formula	space group	theory	M$_{tot}$ [μB per formula unit]
Cm	Fm-3m	r²SCAN	0.00
Ce5Cm3N8	R-3m	r²SCAN	0.00